Calculated properties

Compound  Space group  Functional  Remark  net magnetic moment [μB per formula unit]
NaGdBr₃Cl  P-1, triclinic  r2SCAN+rVV10  the magnetic order is undecided  7.00
Rh₃Pt₆B  P31m, trigonal  r²SCAN  -  4.42
Hf₄Mn₃Zn₆  R-3m, rhombohedral  r²SCAN  -  6.40
Cs3NiSiO5  P21  r2SCAN+U  -  0.00
WO₂Cl₂  Pmc2₁, orthorhombic  r2SCAN+D4  -  0.00
Sc₈OsPt₂  C2/m, monoclinic  r²SCAN  -  0.00
Sr₂MnReO₆  Fm-3m, cubic  LAK  doubtful  2.77
Ga₂SbP  I-42d, tetragonal  r2SCAN+rVV10  -  0.00
NaSr₂SbO  Cmcm, orthorhombic  r²SCAN  -  0.00
GdCrI₆  C2, monoclinic  r2SCAN+U+rVV10  -  10.0
CaV₄O₈  Cm, monoclinic  r2SCAN+U  -  0.00
Ca₄NiO₅  C2/m, monoclinic  r²SCAN  the magnetic order is undecided  2.0
TlBiF₆  P-6m2, hexagonal  r²SCAN  -  0.00
Fe₂Co₂N  P4/mmm, tetragonal  GGA-PBEsol  -  7.80
Cu6IrO8  P2/m  r²SCAN  -  0.48
FeIr₂Cd₃  P4/mmm, tetragonal  LDA  not the ground state  2.77
UAg2Tl2Se4  C2/m  GGA-PBEsol  other calculations of this phase find no net moment  1.99
YBiCoO4(O2)  P-1  r2SCAN+U+rVV10  -  0.50
Si(SeO₃)₂  Pa-3, cubic  r2SCAN+rVV10  -  0.00
Sb₂Te₃  P6₃mc, hexagonal  r2SCAN+rVV10  -  0.00
NiCu6Sn  Pmma  r²SCAN  -  0.00
HgZnTe₂  P-4m2, tetragonal  r²SCAN  -  0.00
Sc4TiCo5  P4/mmm  r²SCAN  -  1.68
YCo₂Ga  Pmma, orthorhombic  r²SCAN  -  0.00